DFT results

According to r2SCAN + SOC, C$_{30}$H$_{30}$O$_4$ in P-1, no. 2 has a r2SCAN gap with the coupling of 1.21 eV.

At the r2SCAN + SOC level, S2 Se2 Te2 W3 in P3m1, no. 156 shows a r2SCAN gap with the coupling of 0.00 eV.

At the r2SCAN + SOC level, KPO2F2 in Pnma shows a r2SCAN gap with the coupling of 6.23 eV.

According to r2SCAN + SOC, C$_{15}$H$_{13}$NO$_5$S in P-1, no. 2 has a r2SCAN gap with the coupling of 1.62 eV.

According to r2SCAN + SOC, TlAsF$_6$ (thallium(I) hexafluoroarsenate) in R-3, no. 148 has a r2SCAN gap with the coupling of 5.34 eV.

At the r2SCAN + SOC level, Br1 Cl1 H2 O2 Pb2 in Cm, no. 8 shows a r2SCAN gap with the coupling of 2.77 eV.

At the r2SCAN + SOC level, Ba3La2(CO3)5F2 in C2/m shows a r2SCAN gap with the coupling of 4.74 eV.

According to r2SCAN + SOC, Mg3 O6 W1 in R-3, no. 148 has a r2SCAN gap with the coupling of 3.66 eV.

According to r2SCAN + SOC, K2Ag2MgBr6 in C2/m has a r2SCAN gap with the coupling of 2.66 eV.

According to r2SCAN + SOC, B1 Ba1 Cu1 S3 in C2/m, no. 12 has a r2SCAN gap with the coupling of 1.31 eV.

According to r2SCAN + SOC, CsAgCeCl6 in P-31c has a r2SCAN gap with the coupling of 0.68 eV.

At the r2SCAN + SOC level, Cs2PdI2Cl2 in Cmmm shows a r2SCAN gap with the coupling of 1.12 eV.